Calculated properties

Na2Zn16Al (R3m) | r²SCAN | volume of the conventional unit cell (hexagonal axes, 57 atoms): 898.9 Å³
ZrHf2S3Se3 (P3m1) | optB88-vdW | volume of the conventional unit cell (9 atoms): 217.0 Å³ | volume per atom: 24.11 Å³
MgZr3Pd12 (P4/mmm) | r²SCAN | volume of the conventional unit cell (Z = 1): 253.3 Å³
AlB2As3 (P3m1) | r²SCAN | volume of the conventional unit cell: 99.77 Å³ | number of atoms in the cell: 6
Rb17Fe5O16 (Cm) | r²SCAN+U | volume of the conventional unit cell: 1570 Å³ | number of formula units Z: 2
GaAsP2Te6 (R3) | LDA | volume of the conventional unit cell (hexagonal axes): 826.6 Å³ | number of atoms in the cell: 30
cesium silver antimony iodide double perovskite | r²SCAN | volume of the conventional unit cell: 1743 Å³ | number of atoms in the cell: 40
SrLaIr2P2 (P-3m1) | vdW-DF3-opt2 | volume of the conventional unit cell: 126.4 Å³ | number of atoms in the cell: 6 | volume per atom: 21.06 Å³
Sc8FeBi2 (Immm) | r²SCAN | volume of the conventional unit cell (22 atoms): 493.2 Å³ | volume per atom: 22.42 Å³
Cd3Hg2Se5 (Imm2) | LDA | volume of the conventional unit cell: 556.2 Å³ | number of atoms in the cell: 20 | volume per atom: 27.81 Å³
SrCO3 (C2/m) | SevenNet-0 (machine-learned potential) | volume of the conventional unit cell (20 atoms): 280.1 Å³
NbTa3 (P4_2/mmc) | r²SCAN+SOC | volume of the conventional unit cell: 147.8 Å³ | number of formula units Z: 2 | volume per atom: 18.48 Å³
Li4AsH (I4_1/a) | r²SCAN+D3(BJ)-ATM | volume of the conventional unit cell (24 atoms): 353.1 Å³
HfZr3O8 (Amm2) | MACE-MPA-0+D3(BJ) (machine-learned potential) | volume of the conventional unit cell: 274.2 Å³ | number of formula units Z: 2 | volume per atom: 11.42 Å³
ZrTeSe (P-3m1) | rVV10 | volume of the conventional unit cell (Z = 4): 344.0 Å³
Ti4IrAg (P4/mmm) | r²SCAN | volume of the conventional unit cell (6 atoms): 97.76 Å³
Pt2P2S3 (C2/c) | r²SCAN | volume of the conventional unit cell: 561.7 Å³ | number of atoms in the cell: 28
Ba8PdZn2 (C2/m) | r²SCAN+rVV10 | volume of the conventional unit cell (22 atoms): 1114 Å³
Cu3Au-type HfIr3 | AM05 | volume of the conventional unit cell: 59.86 Å³ | number of atoms in the cell: 4
Sr3Zn2Ga3 (Cmcm) | r²SCAN | volume of the conventional unit cell: 811.8 Å³ | number of formula units Z: 4
Sr2ZrTiO6 (C2/m) | rigid-ion Morse (force field) | volume of the conventional unit cell: 262.0 Å³ | number of atoms in the cell: 20
L12 Ni3Ge | r²SCAN | volume of the conventional unit cell: 44.19 Å³ | number of atoms in the cell: 4
W2CoCuAl4 (R-3m) | EAM (force field) | volume of the conventional unit cell (hexagonal axes): 372.3 Å³ | number of atoms in the cell: 24 | volume per atom: 15.51 Å³
Ba2Ag4Sn3As (P-4m2) | PET-OMAD-S (machine-learned potential) | volume of the conventional unit cell: 250.8 Å³ | number of atoms in the cell: 10